MACE-MPA-0 (machine-learned potential) predicts that orthorhombic barium nickel fluoride (BaNiF4) (Cmc21) has a cell volume V (Z = 4) of 373.6 Å³.